DFT results

compound & space group & theory & remark & result \\
\hline
TiZrBa$_{2}$O$_{6}$ & Fm$\bar{3}$m & MACE-MPA-0 (machine-learned potential) & - & cell volume V 568.7 Å³; number of formula units Z 4; volume per atom 14.22 Å³ \\
ZrSc$_{7}$N$_{8}$ & Fm$\bar{3}$m & r²SCAN & - & cell volume V 732.2 Å³; number of formula units Z 4 \\
beta-calcium tetraborate & - & r²SCAN & - & cell volume V 193.7 Å³; number of formula units Z 2; volume per atom 8.070 Å³ \\
SbTe & P$\bar{3}$m1 & rev-vdW-DF2 & - & cell volume V 389.2 Å³; number of atoms in the cell 12; volume per atom 32.43 Å³ \\
scheelite CrLuO$_{4}$ & - & r²SCAN & - & cell volume V (24 atoms) 269.5 Å³ \\
Be$_{4}$Te$_{3}$Se & I$\bar{4}$2m & r²SCAN & - & cell volume V 339.0 Å³; number of formula units Z 2; volume per atom 21.19 Å³ \\
In$_{2}$TlW$_{6}$Ta$_{9}$ & Pmmn & r²SCAN & - & cell volume V 676.4 Å³; number of atoms in the cell 36 \\
BaSr2ZnSi2O8 & P-3m1 & GGA-PBEsol & - & cell volume V (14 atoms) 182.2 Å³ \\
Ga$_{4}$CoV$_{4}$Ta & P4/m & r²SCAN & - & cell volume V (Z = 1) 141.7 Å³ \\
LiO$_{2}$Br & P4$_{2}$/ncm & r2SCAN+D3(BJ) & - & cell volume V (Z = 4) 220.7 Å³ \\
hydrogen bromide phase III & Cmc2$_{1}$ & PET-OMAD-S+D3(BJ) (machine-learned potential) & - & cell volume V 156.2 Å³; number of formula units Z 4; volume per atom 19.53 Å³ \\
Sn2Ge3S2Te3 & Cm & PET-MAD-S 1.6 (machine-learned potential) & - & cell volume V 545.8 Å³; number of formula units Z 2 \\
PtBaN & P4$_{2}$/mmc & MACE-MPA-0 (machine-learned potential) & - & cell volume V (Z = 2) 127.2 Å³ \\
ZrNiTlF$_{7}$ & Cmcm & PBE+U & - & cell volume V 605.2 Å³; number of atoms in the cell 40 \\
BiSb$_{3}$O$_{6}$ & P2$_{1}$3 & HSE & - & cell volume V (40 atoms) 885.2 Å³; volume per atom 22.13 Å³ \\
Pd6AgAu3Sb2 & Cm & r²SCAN & doubtful: it relaxed to a cell whose proportions differ from the given one's by over 8% & cell volume V 405.6 Å³; number of formula units Z 2 \\